Simulation summary

## W6Mo (R-3)
GGA-PBE results
unit cell volume (hexagonal axes, Z = 3): 337.8 Å³
volume per atom: 16.09 Å³

## NaGe3TaO9 (P-6c2)
r2SCAN+rVV10 results
unit cell volume: 409.6 Å³
number of formula units Z: 2

## wurtzite cadmium(II) telluride (P6_3mc)
HSE06 results
unit cell volume: 141.4 Å³
number of formula units Z: 2

## MnAl5 (Pmma)
r²SCAN results
unit cell volume (12 atoms): 183.7 Å³

## SrAg3Ga2 (P6/mmm)
HSE06 results
unit cell volume: 128.2 Å³
number of formula units Z: 1

## CoTi2S4 (C2/m)
r²SCAN results
unit cell volume (14 atoms): 228.3 Å³
volume per atom: 16.31 Å³

## Y2CrSbO7 (Imma)
r2SCAN+U results
unit cell volume: 529.3 Å³
number of formula units Z: 4
volume per atom: 12.03 Å³

## In2GaSb2As (Cm)
GGA-PBE results
unit cell volume (Z = 2): 382.7 Å³
volume per atom: 31.89 Å³